Calculations on TaMoCN (P3m1) with SevenNet-0 (machine-learned potential) yield a cell volume V (4 atoms) of 43.44 Å³ and a volume per atom of 10.86 Å³.
Calculations on HfTe2 (I4/mmm) with r²SCAN+rVV10 yield a cell volume of 308.9 Å³ and a number of formula units Z of 4.
With HSE06, we obtain for CsLiMoO4 (P63) a unit cell volume of 276.1 Å³ and a number of atoms in the cell of 14.
Calculations on Sr2Nb2SiO7 (Pca21) with r2SCAN yield a volume of the unit cell of 646.1 Å³ and a number of atoms in the cell of 48.
Calculations on Co2Ni2Cu (R3m) with r2SCAN yield a unit cell volume (hexagonal axes, Z = 3) of 162.1 Å³.
With MACE-MPA-0 (machine-learned potential), we obtain for Zr3Co3ZnHg2 (Amm2) a unit cell volume (Z = 2) of 305.7 Å³ and a volume per atom of 16.98 Å³.
With PBEsol, we obtain for V3Cr3Pd2 (R32) a cell volume (hexagonal axes) of 309.1 Å³, a number of atoms in the cell of 24 and a volume per atom of 12.88 Å³.
Calculations on Ga4P3Bi (P-4m2) with SevenNet-l3i5 (machine-learned potential) yield a conventional cell volume (8 atoms) of 188.4 Å³ and a volume per atom of 23.56 Å³.
Calculations on Li3F5 (P42/m) with PBE yield a unit cell volume (16 atoms) of 168.8 Å³.
With MACE-MPA-0 (machine-learned potential), we obtain for SnO2 (P21) (remark: doubtful: it relaxed to a cell whose proportions differ from the given one's by over 8%) a cell volume V of 279.6 Å³ and a number of formula units Z of 4.
With EAM (force field), we obtain for Ta7Co6 μ phase a volume of the unit cell (hexagonal axes) of 569.3 Å³, a number of atoms in the cell of 39 and a volume per atom of 14.60 Å³.
Calculations on TaNb (P4/mmm) with MS1 yield a cell volume of 35.41 Å³ and a number of formula units Z of 1.
Calculations on GaBN2 (Pmma) with rev-vdW-DF2 yield a unit cell volume of 95.02 Å³ and a number of atoms in the cell of 8.
Calculations on Sr2AsF (P4/mmm) with SevenNet-l3i5 (machine-learned potential) yield a unit cell volume of 106.1 Å³ and a number of formula units Z of 1.
With PBE, we obtain for MnFe2Pd (P-6m2) (remark: doubtful) a conventional cell volume of 49.24 Å³ and a number of formula units Z of 1.
With PET-MAD-S 1.6 (machine-learned potential), we obtain for TaHfPt2Te8 (P2/m) (remark: doubtful: it relaxed to a cell whose proportions differ from the given one's by over 8%) a unit cell volume (Z = 1) of 348.4 Å³.